DFT results

MgBeTe₂ in I4̄2d, no. 122, holes by r2SCAN + spin-orbit coupling → Seebeck coefficient at 900 K (doping 1e+18 per cm³) 652 μV/K, Seebeck coefficient at 900 K (doping 1e+19 per cm³) 454 μV/K, Seebeck coefficient at 900 K (doping 1e+20 per cm³) 262 μV/K, Seebeck coefficient at 900 K (doping 1e+21 per cm³) 106 μV/K
Ni(BF4)F in C2/c, (110) surface by DFT (r2SCAN) → surface ionization energy 8.6 eV
CuInW₂O₈ in C2/c, no. 15, 300 K by DFT (r2SCAN) → lattice thermal conductivity (a) 2.7 W/(m K), lattice thermal conductivity (b) 2.3 W/(m K), lattice thermal conductivity (c) 4.9 W/(m K)
HfTe in I4₁md, no. 109 by DFT (r2SCAN) → states at the Fermi level 0.050 per eV per atom